Formula & Space group & Case & Theory & Remark & Result \\
\hline
tetragonal HfSiTe & P4/nmm, No. 129 & holes & r2SCAN + spin-orbit coupling & The undoped crystal's own electrons and holes change the coefficient by 10 μV/K or more up to 10²¹ per cm³ at 300 K, up to 10²¹ at 600 K and up to 10²¹ at 900 K, and the second set's often at heavier doping and lower temperature too. Those values, of which some even have their sign reversed, hang on the overlap, and on giving electrons and holes the same relaxation time. r2SCAN can close a real gap. HSE06 gives these bands no gap & thermoelectric power at 600 K and a carrier density of 1e+20 cm⁻³ -5 μV K⁻¹ \\
triclinic BaCa$_{3}$Si$_{10}$O$_{6}$N$_{12}$ & P1, No. 1 & conduction electrons & HSE06 + spin-orbit coupling & - & thermoelectric power at 600 K and a carrier density of 1e+18 cm⁻³ -560 μV K⁻¹; thermoelectric power at 600 K and a carrier density of 1e+19 cm⁻³ -362 μV K⁻¹; thermoelectric power at 600 K and a carrier density of 1e+20 cm⁻³ -172 μV K⁻¹; thermoelectric power at 600 K and a carrier density of 1e+21 cm⁻³ -32 μV K⁻¹ \\
tetragonal Mg$_{4}$TeSe$_{2}$S & P$\bar{4}$m2, No. 115 & conduction electrons & r2SCAN + spin-orbit coupling & - & thermoelectric power at 600 K and a carrier density of 1e+18 cm⁻³ -402 μV K⁻¹; thermoelectric power at 600 K and a carrier density of 1e+19 cm⁻³ -213 μV K⁻¹; thermoelectric power at 600 K and a carrier density of 1e+20 cm⁻³ -79 μV K⁻¹ \\
monoclinic BiSe$_{2}$ (bismuth selenide) & C2/m, No. 12 & conduction electrons & r2SCAN + spin-orbit coupling & The undoped crystal's own electrons and holes change the coefficient by 10 μV/K or more up to 10¹⁹ per cm³ at 600 K and up to 10¹⁹ at 900 K, and the second set's often at heavier doping and lower temperature too. Those values hang on the gap, and on giving electrons and holes the same relaxation time. r2SCAN usually makes a gap too narrow. HSE06 gives these bands a gap of 0.45 eV & thermoelectric power at 600 K and a carrier density of 1e+18 cm⁻³ -136 μV K⁻¹; thermoelectric power at 600 K and a carrier density of 1e+19 cm⁻³ -216 μV K⁻¹; thermoelectric power at 600 K and a carrier density of 1e+20 cm⁻³ -105 μV K⁻¹ \\
half-Heusler TbNiSb & F-43m & electrons & DFT-HSE06 & - & thermoelectric power at 600 K and a carrier density of 1e+18 cm⁻³ -134 μV K⁻¹; thermoelectric power at 600 K and a carrier density of 1e+19 cm⁻³ -438 μV K⁻¹; thermoelectric power at 600 K and a carrier density of 1e+20 cm⁻³ -264 μV K⁻¹; thermoelectric power at 600 K and a carrier density of 1e+21 cm⁻³ -91 μV K⁻¹ \\
monoclinic ZnH$_{2}$C$_{4}$O$_{4}$ & C2/c, No. 15 & holes & r2SCAN + spin-orbit coupling & The holes are so heavy that they may hop rather than move in bands, which the calculation assumes & thermoelectric power at 600 K and a carrier density of 1e+18 cm⁻³ 850 μV K⁻¹; thermoelectric power at 600 K and a carrier density of 1e+19 cm⁻³ 651 μV K⁻¹; thermoelectric power at 600 K and a carrier density of 1e+20 cm⁻³ 453 μV K⁻¹; thermoelectric power at 600 K and a carrier density of 1e+21 cm⁻³ 255 μV K⁻¹ \\
SrSn4Te5 & Immm & electrons & HSE06 + spin-orbit coupling & - & thermoelectric power at 600 K and a carrier density of 1e+18 cm⁻³ -485 μV K⁻¹; thermoelectric power at 600 K and a carrier density of 1e+19 cm⁻³ -314 μV K⁻¹; thermoelectric power at 600 K and a carrier density of 1e+20 cm⁻³ -163 μV K⁻¹; thermoelectric power at 600 K and a carrier density of 1e+21 cm⁻³ -80 μV K⁻¹ \\
hexagonal LuIr$_{3}$B$_{2}$ (lutetium iridium boride) & P6/mmm, No. 191 & conduction electrons & r2SCAN + spin-orbit coupling & The undoped crystal's own electrons and holes change the coefficient by 10 μV/K or more up to 10²¹ per cm³ at 300 K, up to 10²¹ at 600 K and up to 10²¹ at 900 K, and the second set's often at heavier doping and lower temperature too. Those values hang on the overlap, and on giving electrons and holes the same relaxation time. r2SCAN can close a real gap & thermoelectric power at 600 K and a carrier density of 1e+18 cm⁻³ -21 μV K⁻¹; thermoelectric power at 600 K and a carrier density of 1e+19 cm⁻³ -21 μV K⁻¹; thermoelectric power at 600 K and a carrier density of 1e+20 cm⁻³ -21 μV K⁻¹; thermoelectric power at 600 K and a carrier density of 1e+21 cm⁻³ -22 μV K⁻¹ \\
Ag2MgGeO4 & I-4 & electrons & HSE06 + spin-orbit coupling & - & thermoelectric power at 600 K and a carrier density of 1e+18 cm⁻³ -444 μV K⁻¹; thermoelectric power at 600 K and a carrier density of 1e+19 cm⁻³ -250 μV K⁻¹; thermoelectric power at 600 K and a carrier density of 1e+20 cm⁻³ -92 μV K⁻¹ \\
rhombohedral CsSbF$_{6}$ & R$\bar{3}$, No. 148 & conduction electrons & r2SCAN + spin-orbit coupling & - & thermoelectric power at 600 K and a carrier density of 1e+18 cm⁻³ -564 μV K⁻¹; thermoelectric power at 600 K and a carrier density of 1e+19 cm⁻³ -367 μV K⁻¹; thermoelectric power at 600 K and a carrier density of 1e+20 cm⁻³ -181 μV K⁻¹; thermoelectric power at 600 K and a carrier density of 1e+21 cm⁻³ -52 μV K⁻¹ \\
orthorhombic ThAs$_{2}$ (thorium arsenide) & Pnma, No. 62 & conduction electrons & HSE06 + spin-orbit coupling & - & thermoelectric power at 600 K and a carrier density of 1e+18 cm⁻³ 35 μV K⁻¹; thermoelectric power at 600 K and a carrier density of 1e+19 cm⁻³ 32 μV K⁻¹; thermoelectric power at 600 K and a carrier density of 1e+20 cm⁻³ 2 μV K⁻¹; thermoelectric power at 600 K and a carrier density of 1e+21 cm⁻³ -45 μV K⁻¹ \\
monoclinic Y$_{3}$SbO$_{3}$ & C2/m, No. 12 & holes & r2SCAN + spin-orbit coupling & The undoped crystal's own electrons and holes change the coefficient by 10 μV/K or more up to 10¹⁸ per cm³ at 600 K and up to 10¹⁹ at 900 K, and the second set's often at heavier doping and lower temperature too. Those values hang on the gap, and on giving electrons and holes the same relaxation time. r2SCAN usually makes a gap too narrow. HSE06 gives these bands a gap of 0.95 eV & thermoelectric power at 600 K and a carrier density of 1e+18 cm⁻³ 582 μV K⁻¹; thermoelectric power at 600 K and a carrier density of 1e+19 cm⁻³ 415 μV K⁻¹; thermoelectric power at 600 K and a carrier density of 1e+20 cm⁻³ 222 μV K⁻¹; thermoelectric power at 600 K and a carrier density of 1e+21 cm⁻³ 61 μV K⁻¹ \\
orthorhombic La$_{3}$GaO$_{6}$ (lanthanum gallium oxide) & Cmc2$_{1}$, No. 36 & holes & HSE06 + spin-orbit coupling & - & thermoelectric power at 600 K and a carrier density of 1e+18 cm⁻³ 765 μV K⁻¹; thermoelectric power at 600 K and a carrier density of 1e+19 cm⁻³ 567 μV K⁻¹; thermoelectric power at 600 K and a carrier density of 1e+20 cm⁻³ 369 μV K⁻¹; thermoelectric power at 600 K and a carrier density of 1e+21 cm⁻³ 174 μV K⁻¹ \\
tetragonal Ba$_{2}$ZnF$_{6}$ (barium zinc fluoride) & I4/mmm, No. 139 & holes & HSE06 + spin-orbit coupling & - & thermoelectric power at 600 K and a carrier density of 1e+18 cm⁻³ 831 μV K⁻¹; thermoelectric power at 600 K and a carrier density of 1e+19 cm⁻³ 632 μV K⁻¹; thermoelectric power at 600 K and a carrier density of 1e+20 cm⁻³ 434 μV K⁻¹; thermoelectric power at 600 K and a carrier density of 1e+21 cm⁻³ 232 μV K⁻¹ \\
β-SnS & Cmcm, No. 63 & conduction electrons & HSE06 + spin-orbit coupling & - & thermoelectric power at 600 K and a carrier density of 1e+18 cm⁻³ -440 μV K⁻¹; thermoelectric power at 600 K and a carrier density of 1e+19 cm⁻³ -256 μV K⁻¹; thermoelectric power at 600 K and a carrier density of 1e+20 cm⁻³ -100 μV K⁻¹ \\
cubic NaBa$_{4}$Bi$_{3}$O$_{12}$ (sodium barium bismuth oxide) & Im$\bar{3}$m, No. 229 & conduction electrons & HSE06 + spin-orbit coupling & - & thermoelectric power at 600 K and a carrier density of 1e+18 cm⁻³ -444 μV K⁻¹; thermoelectric power at 600 K and a carrier density of 1e+19 cm⁻³ -250 μV K⁻¹; thermoelectric power at 600 K and a carrier density of 1e+20 cm⁻³ -92 μV K⁻¹ \\